Formula, Symmetry, Functional, Result
LuGaAl2O6, R3, GGA-PBE, "unit-cell volume (hexagonal axes, 30 atoms) 306.2 Å³"
NaReO₃, "Pm3̄m, cubic", GGA-PBEsol, unit-cell volume 56.50 Å³; number of formula units Z 1
Zr₆Re₆AlSi₅, "P6̄, hexagonal", r²SCAN, unit-cell volume (Z = 1) 291.2 Å³
aluminium antimonide (AlSb), -, HSEsol, unit-cell volume (8 atoms) 230.5 Å³
zinc tin trioxide (ZnSnO₃), "P2/c, monoclinic", r²SCAN, unit-cell volume 222.4 Å³; number of atoms in the cell 20
GaAlSb₂, "P3m1, trigonal", PET-MAD-S 1.6 (machine-learned potential), unit-cell volume 116.9 Å³; number of formula units Z 1; volume per atom 29.23 Å³
TaIr₂Ga, "P4/mmm, tetragonal", GGA-PBEsol, unit-cell volume (4 atoms) 58.58 Å³; volume per atom 14.64 Å³
BaSeF, C2/m, r²SCAN, unit-cell volume 905.4 Å³; number of formula units Z 12; volume per atom 25.15 Å³